DFT results

MoF6 (molybdenum(VI) fluoride) (Pnma, No. 62)
functional: r²SCAN+rVV10, harmonic, at constant volume
harmonic heat capacity at 298 K by r2SCAN: 137.2 J/(mol K)

Ca2Cu4Sn3Ge (P-4m2)
functional: r²SCAN
energy above hull: 58 meV/atom
cohesive energy: 3.64 eV/atom
states at Fermi level: 0.36 per eV per atom
unenhanced Sommerfeld coefficient: 8.5 mJ/(mol K²)
density: 6.30 g/cm³
formation energy with spin-orbit coupling: -0.299 eV/atom

TiTaPtAl5 (Pmm2)
functional: PBEsol+DMFT
electronic heat capacity coefficient γ: 9.056 mJ/(mol K²)

Y3Cu2Ga9 (Immm, No. 71)
functional: r²SCAN
energy above hull: 18 meV/atom
cohesive energy: 3.80 eV/atom
states at Fermi level: 0.37 per eV per atom
unenhanced Sommerfeld coefficient: 12.3 mJ/(mol K²)
density: 6.81 g/cm³

Ni8Cu (I4/mmm)
functional: PBEsol+DMFT
electronic heat capacity coefficient γ: 180.18 mJ/(mol K²)

Y3MnIr8 (R3m, No. 160)
functional: r²SCAN
energy above hull: 58 meV/atom
cohesive energy: 6.73 eV/atom
states at Fermi level: 0.76 per eV per atom
unenhanced Sommerfeld coefficient: 21.6 mJ/(mol K²)
density: 14.76 g/cm³
formation energy with spin-orbit coupling: -0.687 eV/atom

NbBe2 (Fd-3m, No. 227)
functional: r²SCAN
energy above hull: 20 meV/atom
cohesive energy: 4.89 eV/atom
states at Fermi level: 0.46 per eV per atom
unenhanced Sommerfeld coefficient: 3.27 mJ/(mol K²)
density: 5.29 g/cm³
experiment: density = 5.279 g/cm³ (X-ray density)

Pd5Bi2 with Pt on 6 of 20 Pd sites and Zn on 2 of 8 Bi sites
functional: r²SCAN
remark: it fails the test of stability
volume change on forming from the elements: -11.59 %
heat of formation: -0.2345 eV/atom
energy above competing phases: 0.0626 eV/atom